First-principles data

Q: What does PBEsol give for CoFe2Mn3 [No. 10] (at 8 GPa)?
A: The total magnetic moment per atom is 0.00 Bohr magnetons per atom.

Task: estimate the r²SCAN result for CCoZr [No. 189].
Answer: total magnetic moment per atom 0.00 Bohr magnetons per atom

Q: What does rVV10 give for MnPd [No. 123] (at 12 GPa) (remark: not the ground state)?
A: The total magnetic moment per atom is 2.13 Bohr magnetons per atom.

Task: estimate the PBEsol result for Cr5Fe3 [No. 65].
Answer: total magnetic moment per atom 0.67 Bohr magnetons per atom